Computed values

| Compound | Symmetry | System | expt. | Method | Remark | Result |
|---|---|---|---|---|---|---|
| Cs5FeO4 | P2_1/c | - | - | r2SCAN+U+rVV10 | - | electron mass (at 7° from the normal to the ab plane) 0.46 m_e; electron mass (along b) 0.49 m_e; electron mass (at 7° from a) 0.50 m_e |
| alpha-PbO2-type GeO2 | - | oxygen-site fluorine (FO) | - | r2SCAN with HSE06 band edges | further charges may be stable | transition level above valence band (+1/0) 3.96 eV; transition level below conduction band (+1/0) 0.02 eV |
| 2H-SnS2 | P-3m1 | - | - | strained cells' stresses (r2SCAN+rVV10) | - | longitudinal modulus, as AMSET was given it 66 GPa |
| As2O3 | P31c | external pressure of 7.5 GPa | As2O3 (monoclinic, P21/c) at ambient pressure: band gap 4.0 eV | HSE06 | - | theoretical smallest direct gap 3.572 eV |
| La2Ni2Zn3Al | Cm | (001) surface, ending in Zn over La | - | r2SCAN | - | work function 3.9 eV |
| HP-KB3O5 | - | - | - | r2SCAN | - | mean electron effective mass 0.66 electron masses |
| LiNbRhGa | F-43m | - | - | MS0 | - | formation energy -0.6 eV per atom |
| Sc5Rh2In4 | Pbam | - | - | r2SCAN | - | shear modulus 48 GPa; Young's modulus 123 GPa |
| Yb2(C3H2O6)3·6H2O | R32 | - | - | r2SCAN+rVV10 | - | elastic constant (C11) 75.3 GPa; elastic constant (C12) 36.5 GPa; elastic constant (C13) 32.3 GPa; elastic constant (C33) 48.4 GPa; elastic constant (C44) 31.0 GPa; elastic constant (C14) -11.9 GPa |
| SrBiO3 | C2/m | - | - | r2SCAN | - | mean electron effective mass 0.35 electron masses |
| Sc4RuCo | I422 | external pressure of 8 GPa | - | HSE06 | - | theoretical band gap 0.0 eV |
| HfS3 | Cmcm | sulfur-site fluorine (FS), 4c site (0, 0.72, 0.25), most favorable growth conditions for this defect | - | r2SCAN+rVV10 with HSE06 band edges | - | formation energy with Fermi level at valence band top (charge +1) 0.42 eV; formation energy with Fermi level at valence band top (charge 0) 1.93 eV; formation energy with Fermi level at valence band top (charge -1) 2.89 eV |
| SrLaNi2P2 | P-3m1 | - | - | r2SCAN | - | field gradient Vzz (Sr) -5.02 ×10²¹ V/m²; field gradient's asymmetry (Sr) 0.00; quadrupole coupling size (Sr) 37.0 MHz; highest NQR line (Sr) 6.17 MHz; field gradient Vzz (La) -7.19 ×10²¹ V/m²; field gradient's asymmetry (La) 0.00 |
| NbCo2B4 | Immm | - | - | r2SCAN | - | states at the Fermi level per eV per atom of its element (Nb 4d) 0.35; states at the Fermi level per eV per atom of its element (Co 3d) 0.52; states at the Fermi level per eV per atom of its element (B 2p) 0.062 |
| YMgZnAl | F-43m | - | - | r2SCAN | - | plasma frequency 4.27 eV; rms Fermi velocity 8.12 ×10⁵ m/s; resistivity times mean free path 22.5 ×10⁻¹⁶ Ω m² |
| Sr2YGaCr2O7 | Ima2 | - | - | r2SCAN+U | - | elastic constant (C44) 92.6 GPa; elastic constant (C55) 53.1 GPa; elastic constant (C66) 56.1 GPa |
| NaCaCrVO4 | P2/m | - | - | r2SCAN | - | bulk modulus 144 GPa |
| Nb2VS9 | P21/m | - | - | r2SCAN+D4 | - | density 3.85 g/cm³; energy above competing phases 24 meV/atom |
| Pd5Pt4Ge4 | I4/m | - | - | r2SCAN | - | reflectance (450 nm) 50 %; reflectance (550 nm) 54 %; reflectance (633 nm) 56 %; reflectance (650 nm) 57 % |
| Si(100) with a MoSi2 overlayer, with segregated Ag | - | - | - | r2SCAN | - | interface energy 1.78 J/m² |
| Ba5P4 | Cmce | - | - | r2SCAN+rVV10 | - | electrons per atom (filled shells, Ba 5p) 6.0; band centre from the valence band top (filled shells, Ba 5p) -13.28 eV; electrons per atom (filled shells, P 3p) 4.7; band centre from the valence band top (filled shells, P 3p) -1.44 eV |
| Mg2CuAl3 | P63/mmc | - | - | r2SCAN | - | permittivity at 633 nm (ε1) -23; permittivity at 633 nm (ε2) 33 |
| TiTaNi | Fddd | - | - | r2SCAN | - | resistivity times mean free path along worst axis 17.6 ×10⁻¹⁶ Ω m²; spin polarisation of current -5 % |
| YRh3Ge2 | Imma | - | - | r2SCAN | - | states at the Fermi level 0.15 per eV per atom |